LaGeH (#63) by r2SCAN meta-GGA => unit cell volume (Z = 4) 222.5 Å³
Na6MgO4 (#186) by r2SCAN meta-GGA => unit cell volume 287.3 Å³, number of formula units Z 2
Ti3Nb3Ge2Si (#189) by r²SCAN+SOC => unit cell volume 146.1 Å³, number of formula units Z 1, volume per atom 16.23 Å³
α-magnesium dihydride by DFT (PBEsol) => unit cell volume 60.02 Å³, number of atoms in the cell 6
palladium by LAK => unit cell volume (4 atoms) 65.49 Å³
CuAlSi2P4 (I-4) by r²SCAN+rVV10 => unit cell volume 293.6 Å³, number of atoms in the cell 16
chalcopyrite copper gallium ditelluride by DFT (PBEsol) => unit cell volume (16 atoms) 428.9 Å³
cubic BaOsO3 by r2SCAN meta-GGA => unit cell volume (Z = 1) 64.67 Å³
Tl3BiPu2Te6 (#12) by r²SCAN+rVV10 => unit cell volume 849.1 Å³, number of atoms in the cell 24, volume per atom 35.38 Å³
Ca2Au2AsP (#156) by SG4 => unit cell volume 125.8 Å³, number of formula units Z 1, volume per atom 20.97 Å³
Mg4Pd3Zn (#166) by DFT (PBEsol) => unit cell volume (hexagonal axes) 381.2 Å³, number of atoms in the cell 24
AlInGaBAs4 (#6) by r²SCAN+D3(BJ)-ATM => unit cell volume (8 atoms) 170.8 Å³
silicon monoselenide (#36) by r²SCAN+rVV10 => unit cell volume (8 atoms) 195.2 Å³
CaGe7P10 (#1) by r2SCAN meta-GGA => unit cell volume 392.6 Å³, number of formula units Z 1
BaPbPBr (#25) by r2SCAN meta-GGA => unit cell volume 178.8 Å³, number of formula units Z 1, volume per atom 44.70 Å³
CuAg7O4 (R-3m) by DFT (PBE) => unit cell volume (hexagonal axes, Z = 3) 641.1 Å³, volume per atom 17.81 Å³
Rb2AgTlF6 (#225) by r2SCAN meta-GGA => unit cell volume 737.3 Å³, number of formula units Z 4, volume per atom 18.43 Å³
Mn4FePt3 (#47) by DFT (PBEsol) => unit cell volume (Z = 1) 108.4 Å³
Cu3Au-type Pd3Sn by DFT (PBEsol) => unit cell volume (Z = 1) 62.77 Å³
bismuth(III) chloride (#11) by r²SCAN+D4 => unit cell volume (Z = 2) 238.9 Å³
InCu7O4 (#10) by MACE-MPA-0+D3(BJ) (machine-learned potential) => unit cell volume 162.3 Å³, number of formula units Z 1
WC-type tantalum(IV) carbide (#187) by DFT (PBEsol) => unit cell volume 22.62 Å³, number of atoms in the cell 2
ordered Mg0.8Zn0.2O (#71) by SevenNet-0 (machine-learned potential) => unit cell volume 194.9 Å³, number of atoms in the cell 20
scandium orthoarsenate (#60) by SevenNet-0 (machine-learned potential) => unit cell volume 265.5 Å³, number of atoms in the cell 24